{"compound": "CdCu2SiS4", "space_group": "I-42m", "method": "hybrid DFT (HSE06)", "calculated energy gap [eV]": 2.33, "lab value": "CdCu2SiS4 (orthorhombic, Pmn21): band gap = 2.45 eV"}
{"compound": "kesterite Cu2ZnGeS4", "space_group": "I-4", "method": "GW (G₀W₀@r²SCAN)", "QP weight at the VBM": 0.71, "quasiparticle weight at the conduction band minimum": 0.77}
{"compound": "BiMgIrO6", "space_group": "P-31c", "method": "DFT (r2SCAN)", "square root of the per-axis mean-square displacement (MSD) of Bi at 0 K [Å]": 0.030, "square root of the per-axis mean-square displacement (MSD) of Mg at 0 K [Å]": 0.055, "square root of the per-axis mean-square displacement (MSD) of Ir at 0 K [Å]": 0.026, "square root of the per-axis mean-square displacement (MSD) of O at 0 K [Å]": 0.054}
{"compound": "ScLa4Te7", "space_group": "Cm", "method": "r²SCAN+rVV10", "formation energy per atom [eV/atom]": -1.75}
{"compound": "AuBi2GdO6", "space_group": "P2/m", "system": "absolute temperature 600 K", "method": "DFT (r2SCAN)", "phonon frequency below which 50% of the heat is carried for a grain size of 100 nm [1/cm]": 53, "phonon frequency below which 90% of the heat is carried for a grain size of 100 nm [1/cm]": 290}
{"compound": "C24H26N4Ni2O16", "space_group": "P-1", "method": "r²SCAN+rVV10", "H–O nearest-neighbor distance [Å]": 0.98, "H–C nearest-neighbor distance [Å]": 1.08, "C–O nearest-neighbor distance [Å]": 1.25, "N–O nearest-neighbor distance [Å]": 1.31, "N–C nearest-neighbor distance [Å]": 1.34, "C–C nearest-neighbor distance [Å]": 1.38}
{"compound": "FeMn3Si4", "space_group": "R3", "system": "(01-12) face, top layer half a plane of Si, then Si, MnSi and Fe", "method": "DFT (r2SCAN)", "work function Φ [eV]": 4.77}
{"compound": "Sr2AlSiP", "space_group": "P21/m", "method": "HSE06+SOC", "intrinsic Seebeck coefficient along the direction of highest electrical conductivity at 600 K [μV/K]": 296, "intrinsic Seebeck coefficient along the direction of highest electrical conductivity at 900 K [μV/K]": 186, "S (undoped, second-best conducting axis, 600 K) [μV/K]": -366, "S (undoped, second-best conducting axis, 900 K) [μV/K]": -246, "600 K undoped thermopower along the axis of third-highest σ [μV/K]": -55}